With DFT (r2SCAN), we obtain for Sr2Pt4ZnAs3 (P-4m2) a modulus of the zinc nuclear quadrupole coupling e²Qq/h of 7.60 MHz and a highest nuclear quadrupole resonance frequency of zinc of 2.28 MHz. With DFT (r2SCAN), we obtain for CaRu2O6 (P-31m) a modulus of the ruthenium nuclear quadrupole coupling e²Qq/h of 47.6 MHz, a highest nuclear quadrupole resonance frequency of ruthenium of 14.3 MHz, an O-site Vzz of -4.25 ×10²¹ V/m², an oxygen electric field gradient (EFG) asymmetry parameter of 0.80, a modulus of the oxygen nuclear quadrupole coupling e²Qq/h of 2.63 MHz and a highest nuclear quadrupole resonance frequency of oxygen of 0.718 MHz. Calculations on Zn4MnSe5 (I-4) with r²SCAN+rVV10 yield a modulus of the manganese nuclear quadrupole coupling e²Qq/h of 1.18 MHz and a highest nuclear quadrupole resonance frequency of manganese of 0.355 MHz. Calculations on IrMgBa2O6 (Fm-3m, no. 225) with DFT (r2SCAN) yield a modulus of the magnesium nuclear quadrupole coupling e²Qq/h of 0.654 MHz, a highest nuclear quadrupole resonance frequency of magnesium of 0.196 MHz, an O-site Vzz of 8.40 ×10²¹ V/m², an oxygen electric field gradient (EFG) asymmetry parameter of 0.00, a modulus of the oxygen nuclear quadrupole coupling e²Qq/h of 5.20 MHz and a highest nuclear quadrupole resonance frequency of oxygen of 1.56 MHz.